Computed values

diffusion Monte Carlo on cohesion (with LDA's fixed nodes, against r2SCAN) gives BaSrO2 (barium strontium oxide) (space group #166) a diffusion Monte Carlo correction to the cohesive energy of -0.06 eV per atom.